Calculated properties

Calculations on trigonal FeAu₂In₂ in P3̄m1 with PET-OMat-S (machine-learned potential) yield a cell volume of 103.3 Å³ and a number of atoms in the cell of 5.

Calculations on cubic La₂Pt₂O₇ in Fd3̄m with r²SCAN yield a conventional cell volume of 1171 Å³, a number of formula units Z of 8 and a volume per atom of 13.31 Å³.